Task: estimate the GFN1-xTB (tight binding) result for TiMo2S8 [P-3m1].
Answer: conventional cell volume (Z = 1) 247.7 Å³

Task: estimate the PET-OMat-S (machine-learned potential) result for Bi2S3Sb2Te3 [Cm] (remark: doubtful: it relaxed to a cell whose proportions differ from the given one's by over 8%).
Answer: cell volume 666.1 Å³ and number of formula units Z 2

Task: estimate the r²SCAN result for GeV4S8 [F-43m].
Answer: unit-cell volume 939.6 Å³, number of atoms in the cell 52 and volume per atom 18.07 Å³

Q: What does r²SCAN give for cubic SrTiO3 [Pm-3m]?
A: The volume of the conventional unit cell (Z = 1) is 59.98 Å³.

Q: What does r²SCAN give for RbCdAsF6 [P312]?
A: The unit cell volume (Z = 1) is 171.8 Å³ and the volume per atom is 19.09 Å³.

Task: estimate the HSE06 result for Cl2KNa [R-3m].
Answer: unit-cell volume (hexagonal axes, 12 atoms) 323.5 Å³

Task: estimate the SevenNet-0 (machine-learned potential) result for NiScSi3 [Cmmm].
Answer: unit cell volume (20 atoms) 305.0 Å³ and volume per atom 15.25 Å³

Q: What does r2SCAN+rVV10 give for AlCuSe4Sn [I-4]?
A: The unit cell volume is 344.0 Å³, the number of atoms in the cell is 14 and the volume per atom is 24.57 Å³.

Q: What does GFN1-xTB (tight binding) give for Mo2NbS8W [Pmm2]?
A: The unit cell volume is 205.3 Å³, the number of atoms in the cell is 12 and the volume per atom is 17.11 Å³.

Q: What does PET-OMAD-S (machine-learned potential) give for rock-salt SrTe [Fm-3m]?
A: The volume of the unit cell is 288.4 Å³ and the number of formula units Z is 4.

Q: What does LDA give for full-Heusler GeLiPd2?
A: The volume of the unit cell is 208.4 Å³, the number of atoms in the cell is 16 and the volume per atom is 13.02 Å³.

Q: What does PBEsol give for HfO4Sn [Cmmm]?
A: The unit cell volume (Z = 2) is 147.7 Å³.

Task: estimate the PBEsol result for full-Heusler MnNi2Sn.
Answer: unit cell volume 211.9 Å³ and number of atoms in the cell 16

Q: What does rVV10 give for As4Se3 [R-3m]?
A: The unit cell volume (hexagonal axes) is 1007 Å³ and the number of atoms in the cell is 42.

Q: What does LDA give for L10 MnRh [P4/mmm]?
A: The volume of the unit cell (2 atoms) is 23.95 Å³.

Task: estimate the PET-OMat-S (machine-learned potential) result for PdSb2U [P4/nmm].
Answer: volume of the conventional unit cell (Z = 2) 183.8 Å³

Task: estimate the PBEsol result for Mn3O4 [I41/amd] (remark: not the ground state).
Answer: cell volume (28 atoms) 310.0 Å³

Q: What does r²SCAN give for Al8MnSc [Amm2]?
A: The unit-cell volume is 321.6 Å³ and the number of atoms in the cell is 20.

Q: What does HSE06 give for Ta3Mo5 [C2]?
A: The unit cell volume is 260.0 Å³ and the number of atoms in the cell is 16.

Q: What does PET-OMAD-S (machine-learned potential) give for TiW [Cmme]?
A: The volume of the conventional unit cell (Z = 4) is 127.9 Å³.

Task: estimate the revTPSS result for Ge3Nb5 [I4/mcm].
Answer: cell volume V 524.2 Å³ and number of formula units Z 4

Task: estimate the r²SCAN result for Hf3NbC4 [R-3m].
Answer: volume of the unit cell (hexagonal axes, 24 atoms) 291.6 Å³ and volume per atom 12.15 Å³

Q: What does HSE06 give for Sb2CrO2Se3 [I4/mmm]?
A: The conventional cell volume is 283.4 Å³ and the number of atoms in the cell is 16.

Task: estimate the PBE result for NbW3CN3 [Cm].
Answer: volume of the conventional unit cell (16 atoms) 198.8 Å³ and volume per atom 12.42 Å³

Task: estimate the PBE+U result for CrMgO4V [C2/c].
Answer: unit cell volume 309.1 Å³ and number of formula units Z 4

Task: estimate the PBE+U result for AlCu2InO4 [C2/m].
Answer: volume of the conventional unit cell 197.4 Å³ and number of formula units Z 2

Q: What does r²SCAN give for N3Sn2Y [I4/mmm]?
A: The conventional cell volume is 173.0 Å³ and the number of formula units Z is 2.

Task: estimate the r²SCAN result for InY2Zn [P4/mmm].
Answer: volume of the unit cell (Z = 1) 97.98 Å³ and volume per atom 24.50 Å³

Task: estimate the r²SCAN result for Na2CdSiSe2S2 [C2].
Answer: unit-cell volume 362.1 Å³ and number of atoms in the cell 16

Q: What does CHGNet 0.3.0 (machine-learned potential) give for HfO7SnSr3 [I4mm]?
A: The unit cell volume is 356.7 Å³ and the number of atoms in the cell is 24.

Task: estimate the PET-OMat-S (machine-learned potential) result for Ge2Pd3PtSi2 [Pm].
Answer: conventional cell volume (8 atoms) 127.4 Å³ and volume per atom 15.92 Å³

Q: What does r2SCAN+D3(BJ) give for digallium pentatelluride (Ga2Te5) [Cmc21]?
A: The volume of the conventional unit cell is 905.8 Å³ and the number of atoms in the cell is 28.